Calculated properties

- Ta3GaN in Cmcm: r2SCAN conventional cell volume 285.2 Å³, number of formula units Z 4
- NaYIn2Br6 in R3: HSE06 unit cell volume (hexagonal axes) 1069 Å³, number of formula units Z 3, volume per atom 35.63 Å³
- Ba8Pt in I4/mmm: r2SCAN unit cell volume (Z = 2) 1076 Å³
- La3YNi4O10 in Pm: PBEsol unit cell volume 223.7 Å³, number of formula units Z 1
- Na2S6Sr3Th in C2/m, no. 12: r²SCAN+rVV10 cell volume V (24 atoms) 611.5 Å³
- CsSeTeTi in Cc, no. 9: PBEsol conventional cell volume 594.3 Å³, number of formula units Z 4
- InB4As5 in R3m: LDA cell volume (hexagonal axes, 30 atoms) 483.5 Å³, volume per atom 16.12 Å³
- Na3O4Os in P2/c, no. 13: r2SCAN unit cell volume 187.4 Å³, number of formula units Z 2
- Ba2O6TiZr in P4/mmm, no. 123: MACE-MPA-0 (machine-learned potential) unit cell volume 142.4 Å³, number of formula units Z 1
- Mo3NbPd8 in C2/m, no. 12: r2SCAN unit cell volume 359.8 Å³, number of atoms in the cell 24
- orthorhombic perovskite CoO3Y: r²SCAN+U unit-cell volume (20 atoms) 205.0 Å³, volume per atom 10.25 Å³
- BaSb12Tc4 in Im-3, no. 204: r2SCAN cell volume V 861.6 Å³, number of formula units Z 2